Computed values

Mg<sub>4</sub>V<sub>2</sub>O<sub>9</sub> (space group P-3c1, #165) was studied in r2SCAN, where its ΔE<sub>f</sub> equals -2.79 eV/atom.

YbSe<sub>4</sub>Cl<sub>6</sub> (space group P-1, #2) was studied in r2SCAN+rVV10, where its density of states at the Fermi level with spin-orbit coupling equals 0.47 per eV per atom.

Within r2SCAN, Na(O<sub>2</sub>)<sub>4</sub> (space group R-3m, #166) is found to have a 2p-projected local density of states at the Fermi level per eV per oxygen atom of 0.044.

Within WC, MnCo<sub>2</sub>Pb (space group Fm-3m, #225) (fixed MnCo<sub>2</sub>Sn cell) is found to have a magnetic moment of 1.27 μ_B/atom.

Within r2SCAN+U, CsCrV<sub>2</sub>O<sub>7</sub> (space group P2/c, #13) (at 300 kelvin) is found to have a median mean free path of heat-carrying phonons of 14 nm, a v<sub>median</sub> of heat-carrying phonons of 2.2 km s⁻¹ and a median relaxation time of heat-carrying phonons of 8.2 ps.

NiS6F2 (space group C2/m) was studied in r2SCAN+rVV10, where its VB1–VB2 splitting equals 0.26 eV.

Interstitial H in amorphous Al2SiO5 (mean over sites) was studied in HSE06 (remark: this method failed its lab check; a learned potential made the glass; HSE06 spreads holes too much in silica), where its trap level E<sub>t</sub> − E<sub>v</sub> (1+/0) equals 5.09 eV, its trap depth E<sub>c</sub> − E<sub>t</sub> (1+/0) equals 0.65 eV, its trap level E<sub>t</sub> − E<sub>v</sub> (0/1-) equals 2.64 eV, its trap depth E<sub>c</sub> − E<sub>t</sub> (0/1-) equals 3.10 eV, its trap level E<sub>t</sub> − E<sub>v</sub> (1+/1-) equals 3.87 eV and its trap depth E<sub>c</sub> − E<sub>t</sub> (1+/1-) equals 1.87 eV.

Pbcn BiVO<sub>4</sub> (010) deposited on Cmcm Ca<sub>3</sub>VN<sub>3</sub> (100) was studied in r2SCAN+rVV10 with HSE06 band edges, where its valence band offset ΔE<sub>v</sub> (positive if lower in Ca<sub>3</sub>VN<sub>3</sub>) equals -2.64 eV.

Ti<sub>3</sub>Nb<sub>2</sub>Mo<sub>2</sub> (space group C2/m, #12) was studied in r2SCAN, where its ΔE<sub>f</sub> equals -0.04 eV/atom.

MnSi<sub>6</sub>C<sub>5</sub>N<sub>2</sub> (space group Cmc2<sub>1</sub>, #36) was studied in HSE06, where its calculated E<sub>gap</sub> equals 3.36 eV.

Within r2SCAN + spin-orbit coupling, holes in LiBNH5 (space group Pbca) is found to have a Seebeck coefficient S at T = 300 K and doping concentration 1e+18 cm⁻³ of 721 uV/K, a Seebeck coefficient S at T = 300 K and doping concentration 1e+19 cm⁻³ of 523 uV/K, a Seebeck coefficient S at T = 300 K and doping concentration 1e+20 cm⁻³ of 325 uV/K and a Seebeck coefficient S at T = 300 K and doping concentration 1e+21 cm⁻³ of 129 uV/K.

Hg<sub>3</sub>SSe<sub>2</sub> (space group I-4m2, #119) was studied in r2SCAN, where its ρ equals 7.730 g/cm^3, its ⟨d<sub>NN</sub>⟩ equals 2.627 Å, its a-axis lattice constant equals 4.316 Å, its c-axis length equals 18.26 Å and its mean distance d<sub>avg</sub> of the 4 nearest atoms from the Hg site equals 2.641 Å.

CsSiHTeSe (space group Cm) was studied in r2SCAN+rVV10, where its n-type DOS effective mass equals 1.2 mₑ, its effective conduction band density of states (300 K) equals 3.4e+19 per cm³, its energy separation to the next conduction band equals 2.11 eV, its hole effective mass m<sub>p</sub>* equals 1.0 mₑ, its m<sub>h</sub>* (DOS) equals 2.4 mₑ and its effective valence band density of states (300 K) equals 9.5e+19 per cm³.

monoclinic CdSiO<sub>3</sub> (ε = +2% along [010], all other strain components zero) was studied in PBEsol (remark: without LO-TO splitting), where its maximum zone-center phonon frequency (no LO-TO splitting) equals 1072 cm⁻¹.

La<sub>4</sub>Zr<sub>3</sub>O<sub>12</sub> (space group P1, #1) was studied in r2SCAN + spin-orbit coupling, where its spin-orbit-induced spin splitting in the valence band equals 23 meV and its energy separation of the spin-split conduction bands equals 0.00 meV.

La2Hf2O5Te2 (space group I4/mmm) was studied in r2SCAN+rVV10, where its ab-plane hole mass equals 0.38 mₑ.